| Crystal | Space group | Theory | Result |
|---|---|---|---|
| Rb2NaCeCl6 | Fm-3m | DFT-HSE06 | calculated Eg (direct) 4.72 eV |
| EuGeNa2S4 | I-42m | DFT-HSE06 | calculated Eg (direct) 2.60 eV |
| CuZnGaSe3 | I-42d | DFT-HSE06 | calculated Eg (direct) 1.55 eV; calculated band gap with SOC 1.48 eV |
| As6Hf4O24Sr | R-3 | DFT-HSE06 | calculated Eg (direct) 6.48 eV; calculated band gap with SOC 6.48 eV; calculated direct gap Eg,dir with spin-orbit coupling included 6.48 eV |